- corundum-type indium(III) oxide (space group R$\bar{3}$c): r²SCAN bulk modulus divided by modulus of rigidity 2.58, longitudinal wave speed c$_L$ 6.08 km/s, transverse acoustic velocity 3.08 km/s, average speed of sound 3.45 km/s, T$_D$ 440 K, κ$_{ph}$,min 1.2 W/m-K
- Ba3 Cu1 O9 Sb2 (space group C2/m): r2SCAN+U Néel temperature T$_N$ 11 K, magnetic transition temperature (MFA) 32 K, Curie–Weiss θ -62 K
- La14 O45 Ti12 (space group P312): r2SCANh net magnetization 0.00 μB per atom
- CuAu5Bi (space group P4/mmm): r²SCAN nearest-neighbour Au–Au distance 2.81 angstrom, shortest Cu–Au bond length 2.81 angstrom, shortest Au–Bi bond length 3.04 angstrom
- tantala (space group C2/m): HSE06+BSE ground-state direct-exciton binding energy 0.776 eV, lowest bright exciton energy 4.103 eV, refractive index at 589 nm including excitonic effects 2.070 [lab value: Ta2O5 (phase not stated): refractive index 2.28 (at 400 nm)]
- C5H5Ag2Cl2NS (space group P21/c): r2SCAN+rVV10 compression modulus 23 GPa
- Al1 Cu1 Ru2 (space group P4/mmm): r²SCAN C$_{13}$ 190.9 GPa, C$_{33}$ 313.8 GPa, C$_{44}$ 169.3 GPa, Poisson's ratio (Hill) 0.292, longitudinal sound velocity v$_l$ (polycrystalline) 6.369 km/s, shear sound speed (polycrystalline) 3.453 km/s
- 75TiO$_2$-25Al$_2$O$_3$ glass (mol%): r2SCAN+rVV10 (remark: a learned potential made the glass) mean Z*_Al 3.18 e, mean Z*_O -2.29 e, mean Z*_Ti 4.76 e
- Sr2HoPaBi4 (space group P2/m): r2SCAN+rVV10 shifted to the HSE06 gap long-wavelength limit of the optical refractive index n$_∞$ 4.15, optical permittivity ε$_{opt}$ 17.2, refractive index at 589 nm 3.52, birefringence in the long-wavelength limit 0.474, birefringence Δn at 589 nm 0.654, energy at which direct absorption first reaches 1 per micrometre 0.52 eV
- C$_6$H$_8$B$_2$O$_4$ (space group P$\bar{1}$): N12-SX (remark: doubtful) harmonic mean of the directional hole effective masses 1.612 mₑ
- I-4 Cu2ZnSnS4(100) on Fm-3m SrO(100): r2SCAN+rVV10 minimum distance across the interface d$_{min}$ 3.05 angstrom
- In1 N1 Y1 Zr2 (space group P4/mmm): r²SCAN rigidity modulus 49.8 GPa, Young's modulus E 132 GPa, Poisson coefficient 0.32, crystal density 6.81 g/cc, bulk modulus B 123 GPa, universal elastic anisotropy (A$_U$) 0.43
- NaCl3 (space group R-3m), +0.5% uniaxial strain along [1-100]: MS1 (remark: doubtful: the cells may differ in a second way, such as a distortion that only some of them made, so their differences needn't come from the stated change) electron effective mass m* 0.78 mₑ
- Ge$_{23}$Se$_{68}$Te$_9$ glass: r²SCAN (remark: a learned potential made the glass) dielectric constant κ (static) 8.428
- Ca5Si2O8(CO3) (space group P21/c), As on Si's site, site 4e at 0.1 0.25 0.03, in the growth that favours it most: r2SCAN with HSE06 band edges (remark: further charges may be stable) formation energy with the Fermi level at midgap 0.32 eV
- Bi(0001) bonded to rutile-type SnO$_2$(100): r2SCAN+rVV10 with HSE06 band edges n-type Schottky barrier -0.61 eV
- h-boron nitride (space group P6$_3$/mmc), (Be$_{\mathrm{B}}$–Mg$_{\mathrm{B}}$) defect complex: HSE06 (remark: Be_B–Mg_B(-1) has rearranged away from the named sites) total magnetisation (charge state -1) 1 μ_B
- YFe6Co6 (space group Immm): r²SCAN nearest-neighbour Co–Co distance 2.35 angstrom, nearest-neighbour Fe–Fe distance 2.36 angstrom, shortest Fe–Co bond length 2.41 angstrom, shortest Y–Fe bond length 2.99 angstrom
- Ge3 Si2 Sn1 (space group I$\bar{4}$m2): GFN1-xTB (tight binding) Voigt–Reuss–Hill shear modulus 31.53 GPa, Hill-averaged Young's modulus 82.71 GPa, C$_{11}$ 123.1 GPa, C$_{12}$ 40.31 GPa, C$_{13}$ 57.66 GPa, C$_{33}$ 101.0 GPa
- Cs4Mg3H10 (space group Cmce), Tb on Mg's site, site 8f at 0 0.12 0.84: r2SCAN with HSE06 band edges zero-phonon line energy E$_{ZPL}$ for capture of a hole by the defect with charge 0 2.99 eV, lattice relaxation energy for hole capture by the 0 charge state 0.65 eV, average phonon energy for hole capture in charge state 0 95 meV, classical activation barrier to radiationless hole capture at a centre of charge 0 2.12 eV, PL peak position for radiative hole capture by the 0 charge state 2.35 eV, emission FWHM at 300 K for hole capture in charge state 0 0.60 eV
- Ca2ZnWO6 (space group C2/m): r²SCAN Zn quadrupolar coupling constant C$_Q$ (absolute value) 5.49 MHz, frequency of the uppermost Zn NQR line 1.52 MHz, tungsten electric field gradient (V$_{zz}$) 5.38 ×10²¹ V/m², η$_Q$(W) 0.92
- Ag1 Nb2 Ni9 (space group P4/mmm): r²SCAN electron occupation of the 4d subshell per niobium atom 4.4, centroid of the occupied Nb 4d PDOS (E$_F$ = 0) -3.56 eV, electron occupation of the 3d subshell per nickel atom 8.8, centroid of the occupied Ni 3d PDOS (E$_F$ = 0) -2.06 eV, electron occupation of the 4d subshell per silver atom 9.8, centroid of the occupied Ag 4d PDOS (E$_F$ = 0) -5.14 eV
- a-B$_{0.8}$Ti$_{0.2}$O$_{1.37}$N$_{0.15}$/Si interface: dielectric-dependent PBE0 (remark: a learned potential made the glass; this method failed its lab check) calculated band gap of the dielectric 6.783 eV
- MnPd6Zn (space group P4/mmm): r²SCAN rigidity modulus 50.1 GPa, Young's modulus E 137 GPa, Poisson coefficient 0.36, crystal density 10.7 g/cc, bulk modulus B 166 GPa, universal elastic anisotropy (A$_U$) 1.3